Calculated properties

Task: estimate the AFQMC on cohesion (with the RPA's size correction) result for MoB2O6 (space group Cm).
Answer: auxiliary-field QMC cohesive energy E_coh 6.09 eV per atom and relative correlation contribution to the cohesive energy 40 %

Q: What does AFQMC on cohesion (with the RPA's size correction) give for calcium magnesium oxide (CaMgO2) (space group Pmmn)?
A: The auxiliary-field QMC cohesive energy E_coh is 5.26 eV per atom and the relative correlation contribution to the cohesive energy is 33 %.

Q: What does AFQMC on cohesion (with the RPA's size correction) give for rhombohedral PZO (space group R3c)?
A: The auxiliary-field QMC cohesive energy E_coh is 6.29 eV per atom and the relative correlation contribution to the cohesive energy is 39 %.